Simulation summary

AlV2O4 (I41md)
functional: r2SCAN+U
maximum altermagnetic spin splitting: 0.33 eV
average AM spin splitting: 0.055 eV